Compound	Space group	Theory	Result
CoCuGa2	Pmn21	PBE	unit cell volume (Z = 2) 106.7 Å³
δ-TaNi3	-	PBE	unit cell volume 98.95 Å³; number of formula units Z 2
In2Se3	C2	HSE06+D3	unit cell volume (Z = 2) 247.3 Å³; volume per atom 24.73 Å³
La4Ru12Rh3SbAs48	R-3	r²SCAN	unit cell volume (hexagonal axes) 3817 Å³; number of formula units Z 3; volume per atom 18.71 Å³
TiNi6Ga	P4/mmm	r²SCAN	unit cell volume 89.60 Å³; number of formula units Z 1
Cs3AlO3	C2/m	r²SCAN	unit cell volume 638.7 Å³; number of formula units Z 4
CaH2	Fm-3m	SevenNet-l3i5 (machine-learned potential)	unit cell volume 159.8 Å³; number of formula units Z 4
BaPt2Bi2	P21/m	r2SCAN+rVV10	unit cell volume 259.7 Å³; number of atoms in the cell 10
tolbachite (CuCl2)	C2/m	SevenNet-0+D3(BJ) (machine-learned potential)	unit cell volume 128.9 Å³; number of atoms in the cell 6
Pd9B	P-31m	r²SCAN	unit cell volume (10 atoms) 143.1 Å³; volume per atom 14.31 Å³
SiS	Imma	HSE06+D3	unit cell volume (Z = 4) 194.2 Å³
Fe3Co4NiGa2	R3m	PBEsol	unit cell volume (hexagonal axes, 30 atoms) 337.2 Å³